DFT results

1. MgGaVO₄ in Imma, orthorhombic: derived from the RPA on the spins' coupling (on r²SCAN+U's orbitals) (remark: too small to rank the orders) RPA stabilization energy of the lowest antiferro- or ferrimagnetic order over FM 2 meV per magnetic atom
2. MnC₄N₄H₂₀Te₂ in P1̄, triclinic: derived from the RPA on the spins' coupling (on r²SCAN+U's orbitals) (remark: too small to rank the orders) RPA stabilization energy of the lowest antiferro- or ferrimagnetic order over FM 1 meV per magnetic atom